First-principles data

Sc6PtAs2 (P-62m) by r2SCAN meta-GGA -> σ_abs/V for a small spherical nanoparticle in water at λ = 400–700 nm 19 μm²/μm³, σ_abs/V for a small spherical nanoparticle in water at λ = 700–1350 nm 5.2 μm²/μm³
CaNi2Sn (R-3m) by r2SCAN meta-GGA -> σ_abs/V for a small spherical nanoparticle in water at λ = 400–700 nm 26 μm²/μm³, σ_abs/V for a small spherical nanoparticle in water at λ = 700–1350 nm 8.3 μm²/μm³
RuPt (P4/nmm) by r2SCAN meta-GGA -> σ_abs/V for a small spherical nanoparticle in water at λ = 400–700 nm 7.0 μm²/μm³, σ_abs/V for a small spherical nanoparticle in water at λ = 700–1350 nm 1.6 μm²/μm³
Sc4CoRh3 (P4/mmm) by r2SCAN meta-GGA -> σ_abs/V for a small spherical nanoparticle in water at λ = 400–700 nm 19 μm²/μm³, σ_abs/V for a small spherical nanoparticle in water at λ = 700–1350 nm 6.1 μm²/μm³
Au4In (P21/c) by r2SCAN meta-GGA -> σ_abs/V for a small spherical nanoparticle in water at λ = 400–700 nm 20 μm²/μm³, σ_abs/V for a small spherical nanoparticle in water at λ = 700–1350 nm 3.5 μm²/μm³
HfPd2Zn2 (C2/c) by r2SCAN meta-GGA -> σ_abs/V for a small spherical nanoparticle in water at λ = 400–700 nm 15 μm²/μm³, σ_abs/V for a small spherical nanoparticle in water at λ = 700–1350 nm 4.7 μm²/μm³
Hf4RhN2 (Cmcm) by r2SCAN meta-GGA -> σ_abs/V for a small spherical nanoparticle in water at λ = 400–700 nm 19 μm²/μm³, σ_abs/V for a small spherical nanoparticle in water at λ = 700–1350 nm 4.9 μm²/μm³
BaCaPt4 (F-43m) by r2SCAN meta-GGA -> σ_abs/V for a small spherical nanoparticle in water at λ = 400–700 nm 20 μm²/μm³, σ_abs/V for a small spherical nanoparticle in water at λ = 700–1350 nm 4.9 μm²/μm³
CaNiGa5 (P4/mmm) by r2SCAN meta-GGA -> σ_abs/V for a small spherical nanoparticle in water at λ = 400–700 nm 11 μm²/μm³, σ_abs/V for a small spherical nanoparticle in water at λ = 700–1350 nm 3.5 μm²/μm³
BaRhGe (P2_1/c) by r2SCAN meta-GGA -> σ_abs/V for a small spherical nanoparticle in water at λ = 400–700 nm 19 μm²/μm³, σ_abs/V for a small spherical nanoparticle in water at λ = 700–1350 nm 5.9 μm²/μm³
Sr3Ni2Al7 (R-3m) by r2SCAN meta-GGA -> σ_abs/V for a small spherical nanoparticle in water at λ = 400–700 nm 19 μm²/μm³, σ_abs/V for a small spherical nanoparticle in water at λ = 700–1350 nm 6.5 μm²/μm³
Sc4SnC2Bi (P-6m2) by r2SCAN meta-GGA -> σ_abs/V for a small spherical nanoparticle in water at λ = 400–700 nm 17 μm²/μm³, σ_abs/V for a small spherical nanoparticle in water at λ = 700–1350 nm 5.2 μm²/μm³
Sc4Ni2CuGa (R-3m) by r2SCAN meta-GGA -> σ_abs/V for a small spherical nanoparticle in water at λ = 400–700 nm 18 μm²/μm³, σ_abs/V for a small spherical nanoparticle in water at λ = 700–1350 nm 12 μm²/μm³
FeRhPt (Cmcm) by r2SCAN meta-GGA -> σ_abs/V for a small spherical nanoparticle in water at λ = 400–700 nm 9.7 μm²/μm³, σ_abs/V for a small spherical nanoparticle in water at λ = 700–1350 nm 2.9 μm²/μm³
Y2Pt3Al4Si (P-4m2) by r2SCAN meta-GGA -> σ_abs/V for a small spherical nanoparticle in water at λ = 400–700 nm 20 μm²/μm³, σ_abs/V for a small spherical nanoparticle in water at λ = 700–1350 nm 5.6 μm²/μm³
Sc5Au4Ga (P4/mmm) by r2SCAN meta-GGA -> σ_abs/V for a small spherical nanoparticle in water at λ = 400–700 nm 23 μm²/μm³, σ_abs/V for a small spherical nanoparticle in water at λ = 700–1350 nm 8.7 μm²/μm³